{"compound": "hexagonal BaGeSi", "space_group": "P-6m2", "method": "rev-vdW-DF2", "computed band gap [eV]": 0.00}
{"compound": "InMnGaF6", "space_group": "P312", "method": "MS2", "volume [Å³ per atom]": 16.7}
{"compound": "trigonal KHf2SbSe6", "space_group": "P-31m", "method": "r²SCAN", "shear modulus [GPa]": 14, "Young's modulus [GPa]": 34}
{"compound": "orthorhombic NaNCO", "space_group": "Cmcm", "method": "rVV10", "bulk modulus [GPa]": 32}
{"compound": "orthorhombic Sc5Bi", "space_group": "Cmmm", "method": "r²SCAN", "plasma frequency [eV]": 2.18, "rms Fermi velocity [×10⁵ m/s]": 2.25, "resistivity times mean free path [×10⁻¹⁶ Ω m²]": 25.2, "lowest plasma frequency [eV]": 2.04, "highest plasma frequency [eV]": 2.30, "resistivity times mean free path along best axis [×10⁻¹⁶ Ω m²]": 23.0}
{"compound": "orthorhombic CdGeAsP", "space_group": "I212121", "system": "holes", "method": "r2SCAN + SOC", "remark": "The undoped crystal's own electrons and holes change the coefficient by 10 μV/K or more up to 10¹⁸ per cm³ at 900 K, and the second set's often at heavier doping and lower temperature too. Those values hang on the gap, and on giving electrons and holes the same relaxation time. r2SCAN usually makes a gap too narrow. HSE06 gives these bands a gap of 1.07 eV", "Seebeck coefficient at 900 K (doping 1e+18 per cm³) [μV/K]": 393, "Seebeck coefficient at 900 K (doping 1e+19 per cm³) [μV/K]": 440, "Seebeck coefficient at 900 K (doping 1e+20 per cm³) [μV/K]": 261, "Seebeck coefficient at 900 K (doping 1e+21 per cm³) [μV/K]": 121}
{"compound": "cubic ZnGaCr4S8", "space_group": "F-43m", "method": "PBEsol", "plasma energy (carriers by spin, minority) [eV]": 1.9, "states at Fermi level (carriers by spin, minority) [per eV per atom]": 0.19, "electron phonon coupling lambda (carriers by spin, minority)": 0.23, "transport electron phonon coupling (carriers by spin, minority)": 0.26}
{"compound": "cubic ordered ScGa0.5Al0.5", "space_group": "Fm-3m", "system": "spin-orbit: if heavy", "method": "r²SCAN", "phonon-limited resistivity at 300 K along the best direction in r2SCAN, with any correction for spin-orbit coupling [μΩ cm]": 19.84, "ratio of the highest to the lowest resistivity by direction in r2SCAN, with any correction for spin-orbit coupling": 1.00, "phonon-limited resistivity at 77 K by Ziman's formula [μΩ cm]": 3.43, "rise of the phonon-limited resistivity with temperature at 300 K in r2SCAN, with any correction for spin-orbit coupling [% per K]": 0.361, "Drude lifetime of the electrons at 300 K in r2SCAN, with any correction for spin-orbit coupling [fs]": 18.0, "plasma energy in r2SCAN, with any correction for spin-orbit coupling [eV]": 3.70}
{"compound": "CsCeCdSe3", "space_group": "Cmcm", "method": "rev-vdW-DF2", "net moment [μB per atom]": 0.17}
{"compound": "monoclinic Ni2CrTe3", "space_group": "P21/m", "method": "r2SCAN+rVV10", "electrons per atom (filled shells, Ni 3d)": 8.9, "band centre from the Fermi level (filled shells, Ni 3d) [eV]": -2.14, "electrons per atom (filled shells, Cr 3d)": 5.0, "band centre from the Fermi level (filled shells, Cr 3d) [eV]": -2.14, "electrons per atom (filled shells, Te 5s)": 1.8, "band centre from the Fermi level (filled shells, Te 5s) [eV]": -11.67}
{"compound": "trigonal Mg2In2Te5", "space_group": "P-3m1", "method": "r2SCAN+rVV10", "lattice thermal conductivity along a at 300 K by the Boltzmann equation in r2SCAN [W/(m K)]": 2.20, "lattice thermal conductivity along b at 300 K by the Boltzmann equation in r2SCAN [W/(m K)]": 2.20, "lattice thermal conductivity along c at 300 K by the Boltzmann equation in r2SCAN [W/(m K)]": 0.63, "free path beyond which half of the heat is carried at 300 K by the Boltzmann equation in r2SCAN [nm]": 20.1, "mean lattice thermal conductivity with one isotope of each element at 300 K by the Boltzmann equation in r2SCAN [W/(m K)]": 1.69, "share of the heat-carrying phonons' scattering that is by four-phonon collisions at 300 K by the Boltzmann equation in r2SCAN [%]": 15.8}
{"compound": "rhombohedral CrSb3(PO4)6", "space_group": "R3", "method": "r2SCAN+U", "elastic constant (C15) [GPa]": 4.8}